With r²SCAN+U, we obtain for epsilon-Fe2O3 an iron 3d occupation number per atom of 5.7, a Fe 3d-band center vs. VBM (occupied states) of -5.55 eV, an oxygen 2p occupation number per atom of 5.2 and an O 2p-band center vs. VBM (occupied states) of -2.96 eV.
Calculations on V4Fe5Zn (#123) with DFT-r2SCAN yield a vanadium 3d occupation number per atom of 3.9, a band center ε_3d − E_F of occupied V states of -2.42 eV, an iron 3d occupation number per atom of 6.8, a band center ε_3d − E_F of occupied Fe states of -2.88 eV, a zinc 3d occupation number per atom of 9.9 and a band center ε_3d − E_F of occupied Zn states of -7.53 eV.
With DFT-r2SCAN, we obtain for Sr3RhCu3 (#12) a rhodium 4d occupation number per atom of 8.9, a band center ε_4d − E_F of occupied Rh states of -1.83 eV, a copper 3d occupation number per atom of 9.8 and a band center ε_3d − E_F of occupied Cu states of -2.84 eV.
Calculations on Zn2SnTa2O8 (C2/c) with DFT-r2SCAN yield a tantalum 5d occupation number per atom of 2.3, a Ta 5d-band center vs. VBM (occupied states) of -5.02 eV, an oxygen 2p occupation number per atom of 5.0 and an O 2p-band center vs. VBM (occupied states) of -3.91 eV.
With DFT-r2SCAN, we obtain for Y2FeGa3 (P63/mmc) a gallium 4p occupation number per atom of 2.4 and a band center ε_4p − E_F of occupied Ga states of -3.03 eV.
With r²SCAN+rVV10, we obtain for AgC4O2Br2 (#14) a silver 4d occupation number per atom of 9.9, an Ag 4d-band center vs. VBM (occupied states) of -2.10 eV, a carbon 2p occupation number per atom of 2.2, a C 2p-band center vs. VBM (occupied states) of -5.68 eV, an oxygen 2p occupation number per atom of 4.7 and an O 2p-band center vs. VBM (occupied states) of -4.31 eV.
Calculations on CsLi2Cd2Cl7 (I4/mmm) with r²SCAN+rVV10 yield a cesium 5p occupation number per atom of 6.0, a Cs 5p-band center vs. VBM (occupied states) of -5.90 eV, a cadmium 4d occupation number per atom of 10, a Cd 4d-band center vs. VBM (occupied states) of -6.64 eV, a chlorine 3p occupation number per atom of 5.7 and a Cl 3p-band center vs. VBM (occupied states) of -1.36 eV.
With r²SCAN+rVV10, we obtain for RbBiZnTe3 (#11) a rubidium 4p occupation number per atom of 6.0, a Rb 4p-band center vs. VBM (occupied states) of -11.07 eV, a bismuth 6s occupation number per atom of 2.0, a Bi 6s-band center vs. VBM (occupied states) of -10.28 eV, a bismuth 6p occupation number per atom of 2.5 and a zinc 3d occupation number per atom of 10.
With DFT-r2SCAN, we obtain for V2FePd6 (#69) a vanadium 3d occupation number per atom of 3.7, a band center ε_3d − E_F of occupied V states of -1.88 eV, an iron 3d occupation number per atom of 6.5, a band center ε_3d − E_F of occupied Fe states of -3.49 eV, a palladium 4d occupation number per atom of 9.3 and a band center ε_4d − E_F of occupied Pd states of -3.17 eV.
Calculations on CuInGa4Te8 (#111) with r²SCAN+rVV10 yield a copper 3d occupation number per atom of 9.8, a Cu 3d-band center vs. VBM (occupied states) of -1.97 eV, an indium 5s occupation number per atom of 1.1, an In 5s-band center vs. VBM (occupied states) of -6.60 eV, an indium 5p occupation number per atom of 1.8 and a gallium 4s occupation number per atom of 1.2.
Calculations on MnH2I2 (#12) with r²SCAN+U+rVV10 yield a manganese 3d occupation number per atom of 5.2, a Mn 3d-band center vs. VBM (occupied states) of -3.93 eV, a hydrogen 1s occupation number per atom of 1.0, a H 1s-band center vs. VBM (occupied states) of -4.85 eV, an iodine 5p occupation number per atom of 5.5 and an I 5p-band center vs. VBM (occupied states) of -1.99 eV.
With r²SCAN+rVV10, we obtain for C24H20Cl2N4 (#2) a chlorine 3p occupation number per atom of 5.0 and a Cl 3p-band center vs. VBM (occupied states) of -3.18 eV.
With DFT-r2SCAN, we obtain for Ag2SbS3 (Immm) a silver 4d occupation number per atom of 9.8, a band center ε_4d − E_F of occupied Ag states of -3.60 eV, an antimony 5s occupation number per atom of 1.8, a band center ε_5s − E_F of occupied Sb states of -8.95 eV, an antimony 5p occupation number per atom of 2.3 and a sulfur 3p occupation number per atom of 4.7.
Calculations on FeCuZn (Pbcm) with DFT-r2SCAN yield an iron 3d occupation number per atom of 6.8, a band center ε_3d − E_F of occupied Fe states of -2.62 eV, a copper 3d occupation number per atom of 9.8, a band center ε_3d − E_F of occupied Cu states of -3.22 eV, a zinc 3d occupation number per atom of 10 and a band center ε_3d − E_F of occupied Zn states of -7.61 eV.
Calculations on Y4Cu3O4S4 (I-42m) with DFT-r2SCAN yield an yttrium 4d occupation number per atom of 1.3, a band center ε_4d − E_F of occupied Y states of -3.78 eV, a copper 3d occupation number per atom of 9.7, a band center ε_3d − E_F of occupied Cu states of -2.13 eV, an oxygen 2p occupation number per atom of 4.9 and a band center ε_2p − E_F of occupied O states of -3.36 eV.
Calculations on ZrV4Mo5 (#123) with DFT-r2SCAN yield a zirconium 4d occupation number per atom of 3.1, a band center ε_4d − E_F of occupied Zr states of -1.86 eV, a vanadium 3d occupation number per atom of 3.9, a band center ε_3d − E_F of occupied V states of -1.58 eV, a molybdenum 4d occupation number per atom of 5.4 and a band center ε_4d − E_F of occupied Mo states of -2.04 eV.
Calculations on YbAl2Si2O8 (#165) with DFT-r2SCAN yield an ytterbium 5d occupation number per atom of 0.7, a band center ε_5d − E_F of occupied Yb states of -8.20 eV, a band center ε_4f − E_F of occupied Yb states of -0.05 eV, an aluminum 3p occupation number per atom of 0.7 and a band center ε_3p − E_F of occupied Al states of -8.96 eV.
With r²SCAN+U, we obtain for K2Cu2IrO6 (#166) an oxygen 2p occupation number per atom of 4.9 and a band center ε_2p − E_F of occupied O states of -3.46 eV.
Calculations on Y4GeBi2 (#122) with r²SCAN+rVV10 yield an yttrium 4d occupation number per atom of 2.1, a band center ε_4d − E_F of occupied Y states of -2.25 eV, a germanium 4s occupation number per atom of 1.4, a band center ε_4s − E_F of occupied Ge states of -8.49 eV, a germanium 4p occupation number per atom of 3.2 and a band center ε_4p − E_F of occupied Ge states of -2.17 eV.
With DFT-r2SCAN, we obtain for Sc4AuGaO (#63) a gallium 4p occupation number per atom of 2.9, a band center ε_4p − E_F of occupied Ga states of -1.72 eV, an oxygen 2p occupation number per atom of 4.9 and a band center ε_2p − E_F of occupied O states of -6.58 eV.
Calculations on CsK2ReO4 (#82) with DFT-r2SCAN yield an oxygen 2p occupation number per atom of 4.9 and an O 2p-band center vs. VBM (occupied states) of -3.26 eV.
With DFT-r2SCAN, we obtain for NiRh6Ir (#12) a nickel 3d occupation number per atom of 8.7, a band center ε_3d − E_F of occupied Ni states of -2.03 eV, a rhodium 4d occupation number per atom of 8.2, a band center ε_4d − E_F of occupied Rh states of -3.18 eV, an iridium 5d occupation number per atom of 7.8 and a band center ε_5d − E_F of occupied Ir states of -3.71 eV.
Calculations on Tl2SrTe2 (#166) with r²SCAN+rVV10 yield a thallium 6s occupation number per atom of 1.7, a Tl 6s-band center vs. VBM (occupied states) of -5.49 eV, a thallium 6p occupation number per atom of 1.3, a tellurium 5s occupation number per atom of 1.8, a Te 5s-band center vs. VBM (occupied states) of -10.77 eV and a tellurium 5p occupation number per atom of 4.8.
With DFT-r2SCAN, we obtain for Ba2Rh4InSn (#164) an indium 5p occupation number per atom of 2.2, a band center ε_5p − E_F of occupied In states of -2.66 eV, a tin 5s occupation number per atom of 1.5, a band center ε_5s − E_F of occupied Sn states of -7.81 eV, a tin 5p occupation number per atom of 2.9 and a band center ε_5p − E_F of occupied Sn states of -2.79 eV.
With DFT-r2SCAN, we obtain for Ba3Ag4Ge4 (#71) a barium 5p occupation number per atom of 6.0, a band center ε_5p − E_F of occupied Ba states of -13.56 eV, a silver 4d occupation number per atom of 9.8, a band center ε_4d − E_F of occupied Ag states of -4.91 eV, a germanium 4s occupation number per atom of 1.6 and a band center ε_4s − E_F of occupied Ge states of -8.19 eV.
Calculations on Fe8Co2Ge (#12) with DFT-r2SCAN yield a germanium 4p occupation number per atom of 3.3 and a band center ε_4p − E_F of occupied Ge states of -4.61 eV.
Calculations on Li6MoN4 (#137) with DFT-r2SCAN yield a molybdenum 4d occupation number per atom of 3.9, a Mo 4d-band center vs. VBM (occupied states) of -3.35 eV, a nitrogen 2p occupation number per atom of 4.5 and a N 2p-band center vs. VBM (occupied states) of -1.79 eV.
With DFT-r2SCAN, we obtain for SnO(SeO3) (#46) a tin 5s occupation number per atom of 0.6, a Sn 5s-band center vs. VBM (occupied states) of -6.92 eV, a tin 5p occupation number per atom of 0.9, a Sn 5p-band center vs. VBM (occupied states) of -4.41 eV, a selenium 4p occupation number per atom of 2.1 and a Se 4p-band center vs. VBM (occupied states) of -4.85 eV.
With DFT-r2SCAN, we obtain for Fe2CoAl (Immm) an iron 3d occupation number per atom of 6.8, a band center ε_3d − E_F of occupied Fe states of -2.61 eV, a cobalt 3d occupation number per atom of 7.9, a band center ε_3d − E_F of occupied Co states of -2.38 eV, an aluminum 3p occupation number per atom of 2.6 and a band center ε_3p − E_F of occupied Al states of -3.95 eV.
Calculations on Zr2Cu5Zn12 (#166) with DFT-r2SCAN yield a zirconium 4d occupation number per atom of 3.7, a band center ε_4d − E_F of occupied Zr states of -1.78 eV, a copper 3d occupation number per atom of 9.8, a band center ε_3d − E_F of occupied Cu states of -3.29 eV, a zinc 3d occupation number per atom of 10 and a band center ε_3d − E_F of occupied Zn states of -7.67 eV.
With DFT-r2SCAN, we obtain for SrMgGe (#129) a germanium 4s occupation number per atom of 1.7, a band center ε_4s − E_F of occupied Ge states of -8.31 eV, a germanium 4p occupation number per atom of 4.5 and a band center ε_4p − E_F of occupied Ge states of -2.01 eV.
Calculations on PuGa2 (#191) with DFT-r2SCAN yield a plutonium 6d occupation number per atom of 2.2, a band center ε_6d − E_F of occupied Pu states of -2.52 eV, a plutonium 5f occupation number per atom of 5.3, a band center ε_5f − E_F of occupied Pu states of -1.13 eV, a gallium 4s occupation number per atom of 0.9 and a band center ε_4s − E_F of occupied Ga states of -6.88 eV.